Task: estimate the r²SCAN+U result for BaLaMn2O5 (P4/mmm).
Answer: main component Vzz of the EFG tensor at Ba 8.08 ×10²¹ V/m², electric field gradient asymmetry η at the barium nucleus 0.00, abs(CQ) for Ba 46.1 MHz, highest-frequency Ba NQR line 23.1 MHz, main component Vzz of the EFG tensor at La -7.18 ×10²¹ V/m² and electric field gradient asymmetry η at the lanthanum nucleus 0.00

Task: estimate the r²SCAN+rVV10 result for CsReBr₄ (Pbca).
Answer: main component Vzz of the EFG tensor at Cs 3.03 ×10²¹ V/m², electric field gradient asymmetry η at the cesium nucleus 0.72, abs(CQ) for Cs 0.251 MHz, highest-frequency Cs NQR line 0.051 MHz, main component Vzz of the EFG tensor at Re 42.8 ×10²¹ V/m² and electric field gradient asymmetry η at the rhenium nucleus 0.01

Q: What does r2SCAN meta-GGA give for Li₄GaRh₃O₈ (R3̄m)?
A: The main component Vzz of the EFG tensor at Ga is 2.18 ×10²¹ V/m², the electric field gradient asymmetry η at the gallium nucleus is 0.00, the abs(CQ) for Ga is 9.00 MHz, the highest-frequency Ga NQR line is 4.50 MHz, the main component Vzz of the EFG tensor at Rh is -1.69 ×10²¹ V/m² and the electric field gradient asymmetry η at the rhodium nucleus is 0.19.

Task: estimate the r²SCAN+rVV10 result for Sn₂SiS₄ (Cm).
Answer: main component Vzz of the EFG tensor at Sn 6.44 ×10²¹ V/m², electric field gradient asymmetry η at the tin nucleus 0.74, main component Vzz of the EFG tensor at Si 1.83 ×10²¹ V/m² and electric field gradient asymmetry η at the silicon nucleus 0.87

Q: What does r²SCAN+U give for ZnMnO3 (Pnma)?
A: The main component Vzz of the EFG tensor at Zn is -7.00 ×10²¹ V/m², the electric field gradient asymmetry η at the zinc nucleus is 0.30, the abs(CQ) for Zn is 20.7 MHz, the highest-frequency Zn NQR line is 6.09 MHz, the main component Vzz of the EFG tensor at Mn is 2.54 ×10²¹ V/m² and the electric field gradient asymmetry η at the manganese nucleus is 0.94.

Q: What does r²SCAN+rVV10 give for BaPaZnP₃ (P2₁/m)?
A: The main component Vzz of the EFG tensor at Zn is 1.09 ×10²¹ V/m², the electric field gradient asymmetry η at the zinc nucleus is 0.43, the abs(CQ) for Zn is 3.21 MHz and the highest-frequency Zn NQR line is 0.932 MHz.

Q: What does r²SCAN+rVV10 give for C18H10F2N2O (P-1)?
A: The main component Vzz of the EFG tensor at O is 13.9 ×10²¹ V/m², the electric field gradient asymmetry η at the oxygen nucleus is 0.33, the abs(CQ) for O is 8.63 MHz and the highest-frequency O NQR line is 2.54 MHz.

Task: estimate the r2SCAN meta-GGA result for Rh₄Si₃Sb (Pm).
Answer: main component Vzz of the EFG tensor at Sb -14.8 ×10²¹ V/m², electric field gradient asymmetry η at the antimony nucleus 0.23, abs(CQ) for Sb 194 MHz and highest-frequency Sb NQR line 57.7 MHz